First-principles data

At the LDA level, ZrSi2 (Cmcm) shows a unit cell volume of 193.3 Å³ and a number of formula units Z of 4. At the PET-MAD-S 1.6 (machine-learned potential) level, Nb1 O4 W1 (Cmmm) shows a cell volume (12 atoms) of 136.3 Å³. At the r2SCAN level, Ag1 Al1 Ru1 Ta1 (F$\bar{4}$3m) shows a unit cell volume of 251.4 Å³, a number of atoms in the cell of 16 and a volume per atom of 15.71 Å³. At the MACE-MPA-0 (machine-learned potential) level, Al1 Ca2 Li1 (Fm$\bar{3}$m) shows a unit cell volume (16 atoms) of 438.9 Å³. According to PBE, Ag3 Pt1 (Pm$\bar{3}$m) has a unit cell volume of 68.25 Å³, a number of formula units Z of 1 and a volume per atom of 17.06 Å³. According to r2SCAN, Au1 Cs1 H3 (I4/mmm) has a volume of the conventional unit cell of 375.3 Å³, a number of atoms in the cell of 20 and a volume per atom of 18.76 Å³. At the r2SCAN level, Ba8 Ce1 Ir4 O24 Sn1 (R$\bar{3}$m) shows a unit cell volume (hexagonal axes) of 1645 Å³, a number of formula units Z of 3 and a volume per atom of 14.43 Å³. According to r2SCAN, Al3 Ge1 Pd4 (R3) has a unit cell volume (hexagonal axes, 24 atoms) of 349.7 Å³ and a volume per atom of 14.57 Å³. According to r2SCAN+U, Ba4 Ni1 O5 (P4/nmm) has a unit-cell volume (Z = 2) of 374.8 Å³. At the PBEsol level, Ag2 Cu1 Sr1 (R3m) shows a conventional cell volume (hexagonal axes) of 271.3 Å³ and a number of formula units Z of 3. According to SevenNet-l3i5 (machine-learned potential), Ge3 Sn1 (R3m) has a volume of the conventional unit cell (hexagonal axes) of 316.0 Å³, a number of formula units Z of 3 and a volume per atom of 26.33 Å³. At the r2SCAN level, SrMgAl2Ge2 (P-3m1) shows a unit cell volume (Z = 1) of 129.6 Å³. At the r2SCAN+rVV10 level, Cl6 O1 Sr4 (P6$_3$mc) shows a cell volume V (22 atoms) of 552.4 Å³. At the revPBE level, C1 Ge1 Pb2 (P3m1) shows a unit cell volume of 438.9 Å³ and a number of atoms in the cell of 16. According to optPBE-vdW, Ba1 Pb1 (P6$_3$/mmc) has a volume of the conventional unit cell of 185.5 Å³, a number of formula units Z of 2 and a volume per atom of 46.38 Å³. According to MACE-MPA-0 (machine-learned potential), Co1 Ge2 Nb1 (P4/nmm) has a unit cell volume of 119.8 Å³ and a number of formula units Z of 2. According to MACE-MPA-0 (machine-learned potential), beta-cristobalite SiO$_2$ (I$\bar{4}$2d) has a cell volume (Z = 4) of 189.6 Å³ and a volume per atom of 15.80 Å³. At the r2SCAN level, Cu2 Ge1 S2 Te1 (Imm2) shows a volume of the conventional unit cell (12 atoms) of 250.3 Å³ and a volume per atom of 20.86 Å³. At the r2SCAN+U level, Mo1 O4 Zr1 (I4$_1$/amd) shows a volume of the unit cell of 252.7 Å³ and a number of atoms in the cell of 24. According to PBEsol, N6 Nb3 Ta2 V1 (P3m1) has a unit cell volume of 123.7 Å³, a number of formula units Z of 1 and a volume per atom of 10.31 Å³. According to r2SCAN+U, Fe2 O4 Ti1 (P2/c) has a volume of the conventional unit cell (14 atoms) of 156.7 Å³. According to r2SCAN, Mn3Nb6O11 (P-3m1) has a unit cell volume of 243.4 Å³, a number of formula units Z of 1 and a volume per atom of 12.17 Å³. At the PBE+D3(BJ) level, Ba1 Mg2 P2 (P$\bar{3}$m1) shows a volume of the unit cell of 121.8 Å³ and a number of formula units Z of 1. According to r2SCAN, Co1 Fe3 (Cmmm) has a unit cell volume (Z = 4) of 183.5 Å³. At the GFN1-xTB (tight binding) level, Al3 As2 B1 P2 (Pm) shows a unit-cell volume (8 atoms) of 151.6 Å³ and a volume per atom of 18.95 Å³. At the r2SCAN level, Al1 Ge1 La4 (F$\bar{4}$3m) shows a conventional cell volume (Z = 16) of 3037 Å³. At the PBEsol level, BAl6P6As (R3m) shows a unit cell volume (hexagonal axes) of 821.0 Å³ and a number of atoms in the cell of 42. According to vdW-DF3-opt2, Ag1 Au1 Sn8 (C222) has a cell volume V (Z = 2) of 513.6 Å³. At the HSE06+D3 level, F3 O17 Sb5 Sn5 (P1) shows a unit cell volume (30 atoms) of 390.6 Å³. According to r2SCAN, Ru3Pt3Ga (P4/nmm) has a unit-cell volume (14 atoms) of 201.5 Å³. At the r2SCAN level, Al1 Ga2 In1 O6 (R3) shows a volume of the conventional unit cell (hexagonal axes) of 302.4 Å³ and a number of formula units Z of 3. According to LDA, Al1 B2 N2 P1 (P3m1) has a volume of the conventional unit cell of 55.93 Å³ and a number of formula units Z of 1.